Crystal & Symmetry & Case & Method & Remark & Result \\
\hline
cubic ScSe(100) on antifluorite Li$_2$O(111) & - & - & r2SCAN+rVV10 with HSE06 band edges & this method failed a lab check: a barrier's change between two metals on one substrate & Schottky barrier height for electrons 2.12 eV; Schottky barrier height for holes 4.55 eV \\
Ga$_4$Al$_2$O$_9$ & P$\bar{3}$c1, trigonal & - & r²SCAN & - & static k value 12.7 \\
Mg$_3$VRh$_4$ & P4/mmm, tetragonal & - & GGA-PBEsol & - & ΔH$_f$ -0.42 eV per atom \\
MgHg2Se3 & Imm2 & electrons & HSE06 + SOC & - & thermoelectric power at 300 K and a carrier density of 1e+18 cm⁻³ -195 uV/K; thermoelectric power at 300 K and a carrier density of 1e+19 cm⁻³ -64 uV/K \\
BiPa$_2$S$_6$ & P$\bar{1}$, triclinic & (1$\bar{2}$0) slab & r2SCAN+rVV10 & - & specific surface energy 0.61 J/m2 \\
BaLaMgRuO$_6$ & R3, rhombohedral & - & r2SCAN+rVV10 & - & ΔH$_f$ -2.72 eV per atom \\
Cd$_2$SnPbGe$_2$P$_2$As$_2$ & P1, triclinic & +1.6% isotropic strain within the (100) plane & MACE-MPA-0 (machine-learned potential) & - & mean atomic volume 25.2 Å³/atom \\
Y$_3$O$_3$Se & R$\bar{3}$, rhombohedral & calculated at 600 K & r²SCAN & - & phonon frequency at 50% of cumulative κ$_{lat}$ (grain size 100 nm) 79 1/cm; phonon frequency at 90% of cumulative κ$_{lat}$ (grain size 100 nm) 154 1/cm \\
MgAu$_6$Sn & P4/mmm, tetragonal & - & r²SCAN & - & d$_{NN}$(Au–Au) 2.89 Å; minimum magnesium–gold bond distance d$_{min}$ 2.89 Å; minimum gold–tin bond distance d$_{min}$ 2.92 Å \\
Cd2ZnO3 & Imm2 & Cr on Zn's site, in the growth that favours it most & r2SCAN with HSE06 band edges & further charges may be stable; Its formation energy is below zero at every Fermi level, so either the crystal takes up this defect in bulk, or a competing phase that would limit it isn't listed & defect formation enthalpy with the Fermi energy at midgap -1.40 eV \\
SrGaSiH & P3m1, trigonal & - & GGA-PBEsol & doubtful: the gap is so narrow that the bands may be inverted & conduction-band effective mass 0.29 m0 \\
LaMgIr & P-62m & - & r²SCAN & - & ρλ figure of merit along the worst transport axis 29.2 ×10⁻¹⁶ Ω m² \\